Calculated properties

r2SCAN+rVV10 gives C2H12F6N6Ti in C2/m (+1.2% (001) biaxial strain) a strain-induced change in total energy of 0.663 meV atom⁻¹ and an average of the two in-plane principal stresses (tension taken as positive) of 0.924 GPa.
r²SCAN predicts that ordered Cd0.6Hg0.4Se0.2Te0.8 in R3m (-1.6% (10-10) biaxial strain) has a strain-induced change in total energy of 3.379 meV atom⁻¹ and an average of the two in-plane principal stresses (tension taken as positive) of -0.996 GPa.
MACE-MPA-0 (machine-learned potential) gives MoW5Ta in Fmm2 (-4.5% (001) biaxial strain) a strain-induced change in total energy of 127.7 meV atom⁻¹ and an average of the two in-plane principal stresses (tension taken as positive) of -30.35 GPa.
MACE-MPA-0 (machine-learned potential) predicts that Pt4Co in I4/mmm (-0.8% (001) biaxial strain) has a strain-induced change in total energy of 1.769 meV atom⁻¹ and an average of the two in-plane principal stresses (tension taken as positive) of -2.442 GPa.
DFT-LDA gives Cd3Mg3Se2Te4 in P3m1 (+0.5% (0001) biaxial strain) a strain-induced change in total energy of 0.378 meV atom⁻¹ and an average of the two in-plane principal stresses (tension taken as positive) of 0.376 GPa.
TM predicts that InN in P42/mnm (-1.5% (001) biaxial strain) has a strain-induced change in total energy of 3.206 meV atom⁻¹ and an average of the two in-plane principal stresses (tension taken as positive) of -2.029 GPa.
r²SCAN predicts that ordered Sc0.5Al0.25Ga0.25N in C2/m ((001)-plane biaxial strain: +2.4%, cell clamped out of plane) has a strain-induced change in total energy of 18.51 meV atom⁻¹ and an average of the two in-plane principal stresses (tension taken as positive) of 11.50 GPa.
SevenNet-0 (machine-learned potential) gives HgZnO2 in R-3m (-0.8% biaxial strain in the (10-10) plane) (remark: doubtful: a label or description may not fit the structure that was computed) a strain-induced change in total energy of 1.671 meV atom⁻¹ and an average of the two in-plane principal stresses (tension taken as positive) of -1.866 GPa.
SevenNet-l3i5 (machine-learned potential) gives Ti6O in P-31m (-1% (11-20) biaxial strain) a strain-induced change in total energy of 1.889 meV atom⁻¹ and an average of the two in-plane principal stresses (tension taken as positive) of -1.960 GPa.
r²SCAN gives Al2NP in Pmn21 ((001)-plane biaxial strain: +3%, cell clamped out of plane) a strain-induced change in total energy of 26.24 meV atom⁻¹ and an average of the two in-plane principal stresses (tension taken as positive) of 9.069 GPa.
MEAM (force field) gives fct PtCo (+4.5% (001) biaxial strain) a strain-induced change in total energy of 45.26 meV atom⁻¹ and an average of the two in-plane principal stresses (tension taken as positive) of 11.81 GPa.
r2SCAN+D3(BJ) gives rhombohedral ZnIn2S4 in R3m (+1% biaxial strain in the (0001) plane) a strain-induced change in total energy of 1.841 meV atom⁻¹ and an average of the two in-plane principal stresses (tension taken as positive) of 1.282 GPa.
rev-vdW-DF2 predicts that CdMg2GeS4 in Cm ((001)-plane biaxial strain: +3%, cell clamped out of plane) has a strain-induced change in total energy of 16.06 meV atom⁻¹ and an average of the two in-plane principal stresses (tension taken as positive) of 4.261 GPa.
r2SCAN+D3(BJ) gives ordered K0.5Rb0.5TlO in Cm (-1.6% (010) biaxial strain) a strain-induced change in total energy of 2.124 meV atom⁻¹ and an average of the two in-plane principal stresses (tension taken as positive) of -0.906 GPa.
optB88-vdW predicts that ordered W0.5Mo0.5Pt2 in P4/mmm (+2.4% [001] uniaxial strain) (remark: doubtful) has a strain-induced change in total energy of 7.759 meV atom⁻¹.
GGA-PBEsol gives AlIn3N3As in Pm (+1.2% (100) biaxial strain) a strain-induced change in total energy of 3.082 meV atom⁻¹ and an average of the two in-plane principal stresses (tension taken as positive) of 2.529 GPa.
PET-OMAD-S (machine-learned potential) predicts that ordered SnS0.4Se0.2Te0.4 in R-3m (-0.8% (0001) biaxial strain) has a strain-induced change in total energy of 0.531 meV atom⁻¹ and an average of the two in-plane principal stresses (tension taken as positive) of -0.404 GPa.
GGA-PBEsol gives InScYN3 in Imm2 ((001)-plane biaxial strain: -1.5%, cell clamped out of plane) a strain-induced change in total energy of 8.383 meV atom⁻¹ and an average of the two in-plane principal stresses (tension taken as positive) of -7.182 GPa.
DFT-LDA predicts that MgCd2S3 in P-3m1 (-1% biaxial strain in the (0001) plane) has a strain-induced change in total energy of 1.782 meV atom⁻¹ and an average of the two in-plane principal stresses (tension taken as positive) of -1.524 GPa.
PET-MAD-S 1.6 (machine-learned potential) predicts that ordered LiIn0.5Al0.5Se0.5S1.5 in P1 (-1.6% (001) biaxial strain) has a strain-induced change in total energy of 1.642 meV atom⁻¹ and an average of the two in-plane principal stresses (tension taken as positive) of -0.761 GPa.
PET-OMAD-S (machine-learned potential) gives PbPd2Sc2 in P4/mbm (+3% (110) biaxial strain) a strain-induced change in total energy of 13.40 meV atom⁻¹ and an average of the two in-plane principal stresses (tension taken as positive) of 3.621 GPa.
PET-MAD-S 1.6 (machine-learned potential) gives LaBaNaBr6 in P3 ((0001)-plane biaxial strain: +1%, cell clamped out of plane) a strain-induced change in total energy of 1.268 meV atom⁻¹ and an average of the two in-plane principal stresses (tension taken as positive) of 0.644 GPa.
PBEsol+D3(BJ) predicts that cinnabar-type HgSe (+3% (11-20) biaxial strain) has a strain-induced change in total energy of 9.408 meV atom⁻¹ and an average of the two in-plane principal stresses (tension taken as positive) of 2.167 GPa.
r²SCAN predicts that BaSb2Al2O7 in R32 (-2.4% [11-20] uniaxial strain) has a strain-induced change in total energy of 2.782 meV atom⁻¹ and an applied uniaxial stress (σ > 0 for tension) of -2.078 GPa.
MACE-MPA-0+D3(BJ) (machine-learned potential) gives cinnabar (HgS) (-3% (10-10) biaxial strain) a strain-induced change in total energy of 7.659 meV atom⁻¹ and an average of the two in-plane principal stresses (tension taken as positive) of -1.809 GPa.
MS-PBEl predicts that HfFe4Si3 in P4/mmm (-1% (001) biaxial strain) has a strain-induced change in total energy of 3.804 meV atom⁻¹ and an average of the two in-plane principal stresses (tension taken as positive) of -5.203 GPa.
PET-MAD-S 1.6 (machine-learned potential) gives CsPtF6 in R-3m (-3% uniaxial strain along [1-100]) a strain-induced change in total energy of 2.018 meV atom⁻¹ and an applied uniaxial stress (σ > 0 for tension) of -1.143 GPa.
r2SCAN+D3(BJ)-ATM predicts that RbSiH2 in C2 (+2% (100) biaxial strain) has a strain-induced change in total energy of 1.160 meV atom⁻¹ and an average of the two in-plane principal stresses (tension taken as positive) of 0.388 GPa.
DFT-LDA gives NbTiN2 in P4/mmm (+1.6% (001) biaxial strain) (remark: doubtful) a strain-induced change in total energy of 11.48 meV atom⁻¹.
r²SCAN predicts that Al2Mg3SiO8 in Cm (-0.5% (010) biaxial strain) has a strain-induced change in total energy of 0.555 meV atom⁻¹ and an average of the two in-plane principal stresses (tension taken as positive) of -1.481 GPa.
GGA-PBEsol gives Ge3Si7 in Imm2 (+0.5% uniaxial strain along [010]) a strain-induced change in total energy of 0.241 meV atom⁻¹ and an applied uniaxial stress (σ > 0 for tension) of 0.742 GPa.
rigid-ion Morse (force field) predicts that ZrTiO4 in P-421m (-1% uniaxial strain along [001]) has a strain-induced change in total energy of 1.483 meV atom⁻¹ and an applied uniaxial stress (σ > 0 for tension) of -4.174 GPa.